Calculated properties

With DFT-r2SCAN, we obtain for LaScP2 in P4/mmm a computed band gap of 0.00 eV.
With r²SCAN+rVV10 shifted to the HSE06 gap, we obtain for Lu2CI2 in R-3m an ordinary-ray index of refraction at a wavelength of 589 nm of 3.10 and a refractive index at 589 nm for light polarized along c of 2.95.